First-principles data

crystal; space group; functional; result; experimental value
V₃MoRh₂; Cmmm; r2SCAN; "Curie temperature 359 K; mean field temperature 426 K; Curie Weiss temperature 422 K; magnon bandwidth 336 meV"; -
Rb₃Li₂HgF₈; P3̄m1; r2SCAN; "Curie temperature 62 K; mean field temperature 89 K; Curie Weiss temperature 59 K; magnon bandwidth 401 meV"; -
Sr4AuO6; R-3c; r2SCAN; "Curie temperature 97 K; mean field temperature 126 K; Curie Weiss temperature 126 K; magnon bandwidth 128 meV"; -
Zr₃AuZn₈; R3m; r2SCAN; "Curie temperature 215 K; mean field temperature 420 K; magnon bandwidth 551 meV"; -
V₄Cr₃Ir; P4/mmm; r2SCAN; "Curie temperature 1360 K; mean field temperature 1950 K; Curie Weiss temperature -4540 K; magnon bandwidth 843 meV"; -
VCo₅; Cmmm; r2SCAN; "Curie temperature 1170 K; mean field temperature 1500 K; magnon bandwidth 703 meV"; -
Pd₈Ag; I4/mmm; r2SCAN; "Curie temperature 111 K; magnon bandwidth 466 meV"; -
vanadium(III) oxyfluoride; Pmn2₁; r²SCAN+U; "Curie temperature 185 K; mean field temperature 270 K; Curie Weiss temperature 269 K; magnon bandwidth 123 meV; spin wave stiffness 111 meV Å²; exchange stiffness 2.7 pJ/m"; VOF (rutile, P42/mnm): Curie-Weiss temperature -10 K
antiperovskite Ni₃PdN; -; r2SCAN; "Curie temperature 241 K; mean field temperature 287 K; Curie Weiss temperature 249 K; magnon bandwidth 995 meV"; -
Ba3BiSc2O9; P-3m1; r2SCAN; "Curie temperature 149 K; mean field temperature 240 K; Curie Weiss temperature 240 K; magnon bandwidth 666 meV"; -
VCoNi₂; P4/mmm; r2SCAN; "Curie temperature 402 K; mean field temperature 552 K; Curie Weiss temperature -900 K; magnon bandwidth 620 meV"; -
Ca2LaCu2GaO7; P1; r2SCAN; "Curie temperature 248 K; mean field temperature 423 K; Curie Weiss temperature -293 K"; -
SrSnVF₆; P3̄1c; r²SCAN+U; "Curie temperature 0.57 K; mean field temperature 0.68 K; Curie Weiss temperature 0.68 K; magnon bandwidth 0.22 meV; spin wave stiffness 1.2 meV Å²; exchange stiffness 0.01 pJ/m"; -
Ni2MnIrO8; Cmmm; r2SCAN; "Curie temperature 305 K; mean field temperature 476 K; Curie Weiss temperature -80 K; magnon bandwidth 240 meV"; -
CaFe₂SnO₆; R3; r2SCAN; "Curie temperature 570 K; mean field temperature 787 K; Curie Weiss temperature -782 K; magnon bandwidth 90 meV"; -
VSb₂F₈; C2/c; r²SCAN+U; "Curie temperature 0.81 K; mean field temperature 1.1 K; Curie Weiss temperature 1.1 K; magnon bandwidth 0.29 meV; spin wave stiffness 1.1 meV Å²; exchange stiffness 0.01 pJ/m"; -
Tl2MnAuBr6; P1; r²SCAN+U+rVV10; "Curie temperature 56 K; mean field temperature 71 K; Curie Weiss temperature 71 K; magnon bandwidth 13 meV; spin wave stiffness 83 meV Å²; exchange stiffness 0.45 pJ/m"; -
MnCr₂F₈; I4̄2m; r²SCAN+U; "Curie temperature 17 K; mean field temperature 30 K; Curie Weiss temperature 30 K; magnon bandwidth 8.5 meV; spin wave stiffness 8.9 meV Å²; exchange stiffness 0.32 pJ/m"; -
Ni₄AuIn; F4̄3m; r2SCAN; "Curie temperature 141 K; mean field temperature 216 K; Curie Weiss temperature 216 K; magnon bandwidth 483 meV"; -
CuNi₂O₄; Fd3̄m; r2SCAN; "Curie temperature 457 K; mean field temperature 589 K; Curie Weiss temperature -658 K; magnon bandwidth 668 meV"; -